La3IrO7 [Cmcm]
functional: r2SCAN
mean-field critical temperature: 74 K
Curie–Weiss temperature: -95 K
energy span of the magnon dispersion: 16 meV
max. magnon speed: 8.8 km/s

chloromenite (Cu9O2(SeO3)4Cl6)
functional: r2SCAN shifted to the HSE06 gap
threshold energy for direct absorption of 1 per micrometer: 2.88 eV
computed absorption onset energy minus bandgap: 0.12 eV
threshold energy for direct absorption of 10 per micrometer: 3.42 eV
α_direct at λ = 589 nm: 0.00 per μm
ideal solar cell efficiency η (thickness L = 0.5 μm, direct absorption): 4.5 %

LiPdPSe4 [I4/mcm]
functional: r2SCAN shifted to the HSE06 gap
ordinary refractive index at 589 nm: 2.76
refractive index n in the crystallographic c direction at λ = 589 nm: 3.93

Hf3Zn2 [P4/mmm]
functional: r2SCAN
Hf 5d orbital occupancy per atom: 3.4
EF-referenced center of mass of the occupied Hf 5d partial DOS: -1.82 eV
Zn 3d orbital occupancy per atom: 9.9
EF-referenced center of mass of the occupied Zn 3d partial DOS: -7.45 eV

TiClF3 [I41/a]
functional: a learned potential, on a structure that the potential relaxed and DFT didn't
volume after relaxation with a machine-learning interatomic potential instead of DFT: 17.03 Å^3/atom
E_f (MLIP energy and geometry, not DFT-relaxed): -2.993 eV atom⁻¹
MLP-predicted formation energy with respect to competing phases for a structure relaxed by the MLP only, without DFT: 42 meV atom⁻¹

Rh4Zn3Si [R-3m]
functional: r2SCAN
ρλ along the worst axis: 14.0 ×10⁻¹⁶ Ω m²

CrRu5Al4 [P4/mmm]
functional: GAM
remark: doubtful: it includes the strain energy of another functional's geometry
heat of formation: -0.5 eV atom⁻¹

CuTi6N4 [Cmcm]
functional: r2SCAN
optical dielectric constant (real part, 633 nm): -3.3
absorptive part ε2 of the complex permittivity for 633 nm light: 18

C8H20Br2CoO6 [P-1]
functional: HSE06
computed min. direct gap: 4.62 eV

rhodium vanadate (RhVO4) [Cmmm]
functional: r2SCAN
total magnetic moment per atom: 0.0 μ_B/atom

Sr2VO4Cl [Pbcm]
functional: r2SCAN
principal component of the electric field gradient at the vanadium site: 3.67 ×10²¹ V/m²
(Vxx − Vyy)/Vzz at the V site: 0.01
V NQCC (absolute value): 4.61 MHz
highest V NQR frequency: 0.988 MHz
principal component of the electric field gradient at the chlorine site: -3.01 ×10²¹ V/m²
(Vxx − Vyy)/Vzz at the Cl site: 0.29

InAlS2 [Cm]
functional: MS1
remark: doubtful: it includes the strain energy of another functional's geometry
heat of formation: -0.9 eV atom⁻¹

CaLaMgSn [F-43m]
functional: r2SCAN
ωp: 3.72 eV
rms band velocity at the Fermi level: 4.38 ×10⁵ m/s
product of resistivity and mean free path: 16.5 ×10⁻¹⁶ Ω m²

SmBi2O4Cl [P4/mmm], holes
functional: r2SCAN + SOC
Seebeck coefficient S at T = 300 K and doping concentration 1e+18 cm⁻³: 589 μV/K
Seebeck coefficient S at T = 300 K and doping concentration 1e+19 cm⁻³: 392 μV/K
Seebeck coefficient S at T = 300 K and doping concentration 1e+20 cm⁻³: 204 μV/K
Seebeck coefficient S at T = 300 K and doping concentration 1e+21 cm⁻³: 83 μV/K

BiPoBr [P3m1]
functional: r2SCAN+rVV10
computed band gap Eg: 0.9 eV

Ti8AlSb2 [C2/m]
functional: r2SCAN
ωp: 1.32 eV
rms band velocity at the Fermi level: 1.55 ×10⁵ m/s
product of resistivity and mean free path: 47.2 ×10⁻¹⁶ Ω m²
plasma frequency along the direction where it is lowest: 1.26 eV
highest plasma frequency ωp in any direction: 1.39 eV
resistivity–mean free path product along the best axis: 42.7 ×10⁻¹⁶ Ω m²

Zr2Mn3Ge [P63/mmc]
functional: r2SCAN
heat of formation: -0.4 eV atom⁻¹

Hf4InC2Bi [P-6m2]
functional: r2SCAN
PDOS(EF) of hafnium 5d orbitals per eV per atom of Hf: 0.32
PDOS(EF) of indium 5s orbitals per eV per atom of In: 0.022
PDOS(EF) of indium 5p orbitals per eV per atom of In: 0.079
PDOS(EF) of carbon 2p orbitals per eV per atom of C: 0.035
PDOS(EF) of bismuth 6s orbitals per eV per atom of Bi: 0.017
PDOS(EF) of bismuth 6p orbitals per eV per atom of Bi: 0.38

RaMnF4 [Cmc21]
functional: r2SCAN+U
total magnetic moment per atom: 0.0 μ_B/atom

Hf3Mn2Ga6 [Pmmn]
functional: r2SCAN
PDOS(EF) of hafnium 5d orbitals per eV per atom of Hf: 0.77
PDOS(EF) of manganese 3d orbitals per eV per atom of Mn: 0.81
PDOS(EF) of gallium 4s orbitals per eV per atom of Ga: 0.021
PDOS(EF) of gallium 4p orbitals per eV per atom of Ga: 0.19

RbV5Te8 [C2/m]
functional: r2SCAN+rVV10
ρλ along the worst axis: 223 ×10⁻¹⁶ Ω m²
spin polarization of the current: 70 %

MoSeS [P-6m2], Re on Mo's site, site 1d at 1/3 2/3 0.5, in the growth that favours it most
functional: r2SCAN+rVV10 with HSE06 band edges
remark: further charges may be stable
ΔEf(q = +1) with the Fermi energy at the VBM: -0.35 eV
ΔEf(q = 0) with the Fermi energy at the VBM: 0.58 eV

Rb2PbO3 [Cmc21], electron carriers
functional: r2SCAN + SOC
peak relaxation-time-normalized power factor at 300 K: 2.9 ×10¹⁰ W/(m K² s)
peak relaxation-time-normalized power factor at 600 K: 7.8 ×10¹⁰ W/(m K² s)
peak relaxation-time-normalized power factor at 900 K: 13 ×10¹⁰ W/(m K² s)

PrErH2Cl4 [P-6m2], Pr vacancy, in equilibrium with the phases into which the crystal would decompose
functional: r2SCAN+rVV10 with HSE06 band edges
remark: further charges may be stable
formation energy for EF in the middle of the band gap: 4.96 eV